Simulation summary

Formula  Space group  Method  Ratio of POP to total scattering rate for electrons in the pristine crystal at T = 600 K [%]  n-type power factor anisotropy at 600 K (AMSET, best-axis peak over worst-axis value at the same doping)  Maximum n-type power factor along the best axis at 600 K (AMSET) [μW/(cm K²)]  σ (AMSET, n_e = 10¹⁹ cm⁻³, T = 600 K) [S/cm]  Electron mobility at n = 10¹⁹ cm⁻³ and 600 K (AMSET) [cm²/(V s)]
Sc4C3  I-43d  AMSET without the carriers' screening of phonons (r²SCAN's bands fitted to HSE06's, with spin-orbit coupling)  92  1.0  17.4  49  30